{"compound": "Cs2MgH4", "space_group": "I4/mmm, tetragonal", "system": "conduction electrons", "method": "r2SCAN + spin-orbit coupling", "highest power factor over relaxation time (300 K) [×10¹⁰ W/(m K² s)]": 16, "highest power factor over relaxation time (600 K) [×10¹⁰ W/(m K² s)]": 50, "highest power factor over relaxation time (900 K) [×10¹⁰ W/(m K² s)]": 81}
{"compound": "LuBi3O6", "space_group": "R-3, rhombohedral", "system": "hole carriers", "method": "r2SCAN + spin-orbit coupling", "highest power factor over relaxation time (300 K) [×10¹⁰ W/(m K² s)]": 13, "highest power factor over relaxation time (600 K) [×10¹⁰ W/(m K² s)]": 15, "highest power factor over relaxation time (900 K) [×10¹⁰ W/(m K² s)]": 16}
{"compound": "K4BeAs2", "space_group": "R-3m, rhombohedral", "system": "conduction electrons", "method": "r2SCAN + spin-orbit coupling", "highest power factor over relaxation time (300 K) [×10¹⁰ W/(m K² s)]": 2.2, "highest power factor over relaxation time (600 K) [×10¹⁰ W/(m K² s)]": 6.1, "highest power factor over relaxation time (900 K) [×10¹⁰ W/(m K² s)]": 11}
{"compound": "Ba4O3", "space_group": "P-43m, cubic", "system": "hole carriers", "method": "HSE06 + spin-orbit coupling", "highest power factor over relaxation time (with a coefficient of at least 100 microvolt per K, 300 K) [×10¹⁰ W/(m K² s)]": 13}
{"compound": "TlHgAsS3", "space_group": "Cmce, orthorhombic", "system": "conduction electrons", "method": "HSE06 + spin-orbit coupling", "highest power factor over relaxation time (with a coefficient of at least 100 microvolt per K, 300 K) [×10¹⁰ W/(m K² s)]": 3.9}
{"compound": "Be2GeSiP4", "space_group": "I-4", "system": "electrons", "method": "r2SCAN + spin-orbit coupling", "remark": "The undoped crystal's own electrons and holes change the coefficient by 10 μV/K or more up to 10¹⁸ per cm³ at 900 K, and the second set's often at heavier doping and lower temperature too. Those values hang on the gap, and on giving electrons and holes the same relaxation time. r2SCAN usually makes a gap too narrow. HSE06 gives these bands a gap of 1.55 eV", "highest power factor over relaxation time (300 K) [×10¹⁰ W/(m K² s)]": 6.8, "highest power factor over relaxation time (600 K) [×10¹⁰ W/(m K² s)]": 23, "highest power factor over relaxation time (900 K) [×10¹⁰ W/(m K² s)]": 46}
{"compound": "Cd2GeP4", "space_group": "Pnma", "system": "electrons", "method": "HSE06 + spin-orbit coupling", "highest power factor over relaxation time (300 K) [×10¹⁰ W/(m K² s)]": 13, "highest power factor over relaxation time (600 K) [×10¹⁰ W/(m K² s)]": 28, "highest power factor over relaxation time (900 K) [×10¹⁰ W/(m K² s)]": 41}
{"compound": "BaScS2F", "space_group": "P4/mmm, tetragonal", "system": "conduction electrons", "method": "r2SCAN + spin-orbit coupling", "highest power factor over relaxation time (300 K) [×10¹⁰ W/(m K² s)]": 4.8, "highest power factor over relaxation time (600 K) [×10¹⁰ W/(m K² s)]": 14, "highest power factor over relaxation time (900 K) [×10¹⁰ W/(m K² s)]": 25}